C28H34N4O2 (P-1, no. 2) by r2SCAN+rVV10 → effective mass of holes in a direction inclined at 5° to [01−1] 2.7 mₑ, valence-band hole effective mass at an angle of 28° to the reciprocal axis a* 6.7 mₑ, effective mass of holes in a direction inclined at 10° to [1−1−1] 15 mₑ
P2Rb2S6 (Immm, no. 71) by r2SCAN+rVV10 → effective hole mass parallel to a 0.60 mₑ, hole effective mass along [001] 1.2 mₑ, m_h* (∥ b) 10 mₑ
MgPuRbSe3 (Cmcm, no. 63) by r2SCAN+rVV10 → effective hole mass parallel to a 25 mₑ
Li3Sc2Te6Y (C2/m, no. 12) by r2SCAN+rVV10 → effective hole mass parallel to a 0.33 mₑ, m_h* (∥ b) 0.33 mₑ, m_h* (⊥ ab plane) 1.8 mₑ
Na3Ag5F8 (R-3m) by r2SCAN → ab-plane hole mass 1.5 mₑ, hole effective mass along [001] 1.4 mₑ
NH4V(HPO3)2 (Cmc21) by r2SCAN+U+rVV10 → m_h* (∥ b) 3.5 mₑ, effective hole mass parallel to a 11 mₑ
K3Ag(SCN)4 (P21/c) by r2SCAN → m_h* (∥ b) 14 mₑ, hole band mass in a direction inclined at 3° to [001] 16 mₑ
Sr5Ga2As6 (Pbam) by r2SCAN+rVV10 → hole effective mass along [001] 0.21 mₑ, m_h* (∥ b) 1.2 mₑ, effective hole mass parallel to a 20 mₑ
NaVO2(IO3)2·H2O (P2_1, no. 4) by r2SCAN+rVV10 → m_h* (∥ b) 7.0 mₑ, effective mass of holes in a direction inclined at 5° to [101] 10 mₑ, effective mass of holes in a direction inclined at 6° to [10−1] 31 mₑ
Li3NbO4 (Pmn2_1, no. 31) by r2SCAN → hole effective mass along [001] 4.8 mₑ, effective hole mass parallel to a 5.0 mₑ, m_h* (∥ b) 16 mₑ
Rb2V3O8 (P4bm) by r2SCAN+U → ab-plane hole mass 5.2 mₑ
AgPdZr2F11 (C2/m) by r2SCAN → m_h* (∥ b) 2.5 mₑ
CaCoF7Sr (Pnma, no. 62) by r2SCAN+U → m_h* (∥ b) 11 mₑ, hole effective mass along [001] 42 mₑ
Br4CaNaTl (Imma, no. 74) by r2SCAN+rVV10 → effective hole mass parallel to a 0.90 mₑ, m_h* (∥ b) 0.98 mₑ, hole effective mass along [001] 43 mₑ
Bi2BrClO2 (P4mm, no. 99) by r2SCAN+rVV10 → ab-plane hole mass 1.3 mₑ, hole effective mass along [001] 12 mₑ
Li2Cu3(SeO3)2(SeO4)2 (C2/c) by r2SCAN → hole effective mass along [001] 1.3 mₑ, m_h* (∥ b) 14 mₑ